We ran r2SCAN on Cu3ScS3 (R-3) (at 300 K) and found that its lattice thermal conductivity (a) is 1.3 W/(m K), its lattice thermal conductivity (b) is 1.3 W/(m K) and its lattice thermal conductivity (c) is 1.2 W/(m K). We ran r2SCAN on BiSc2IrO8 (Cmmm, No. 65) (at 300 K) and found that its lattice thermal conductivity is 19 W/(m K), its isotopically pure lattice thermal conductivity is 19 W/(m K), its lattice thermal conductivity in 100 nm grains is 10 W/(m K), its lattice thermal diffusivity is 7.2 mm²/s, its isochoric heat capacity is 2.59 MJ/(m³ K) and its heat capacity weighted anharmonic linewidth percent of frequency is 1.2. When SrZnO2 (Pnma, No. 62) (at 300 K) is calculated with r2SCAN, the lattice thermal conductivity (a) is 5.3 W/(m K), the lattice thermal conductivity (b) is 6.5 W/(m K) and the lattice thermal conductivity (c) is 3.9 W/(m K). We ran r2SCAN+U on Mg31NiO32 (Pm-3m, No. 221) (at 300 K) and found that its lattice thermal conductivity is 38 W/(m K), its isotopically pure lattice thermal conductivity is 40 W/(m K), its lattice thermal conductivity in 100 nm grains is 17 W/(m K), its lattice thermal diffusivity is 12 mm²/s, its isochoric heat capacity is 3.29 MJ/(m³ K) and its heat capacity weighted anharmonic linewidth percent of frequency is 0.74.